crystal; symmetry; theory; result
ZnHf₄N₃; No. 194; PBEsol; cell volume (Z = 2) 212.6 Å³
WC-type NbN; No. 187; PBEsol; cell volume (Z = 1) 21.28 Å³
SrHf₄Te₈; No. 12; r2SCAN+rVV10; "cell volume 874.4 Å³; number of formula units Z 2; volume per atom 33.63 Å³"
Cs₂NpCl₆; No. 225; PBEsol+U; cell volume (Z = 4) 1176 Å³
Zn₂GaAl; No. 12; HSE03; "cell volume (8 atoms) 129.8 Å³; volume per atom 16.22 Å³"
CoNiGa₂; No. 99; MACE-MPA-0 (machine-learned potential); "cell volume 146.5 Å³; number of atoms in the cell 12; volume per atom 12.21 Å³"
FeMn; Pm-3m; MEAM (force field); "cell volume 24.03 Å³; number of formula units Z 1"
MgSn₂Se₄; No. 12; r2SCAN+rVV10; cell volume (Z = 2) 350.4 Å³
Sr₂Pd₆Sn; No. 12; r2SCAN+rVV10; "cell volume (Z = 2) 356.8 Å³; volume per atom 19.82 Å³"
HfZrRh2As2; P-4m2; HSE06; "cell volume 110.1 Å³; number of atoms in the cell 6"
211 MAX phase Nb₂AlC; -; PBE; "cell volume 117.0 Å³; number of atoms in the cell 8"
TiMo2; Cmmm; PBEsol; "cell volume 183.2 Å³; number of formula units Z 4; volume per atom 15.27 Å³"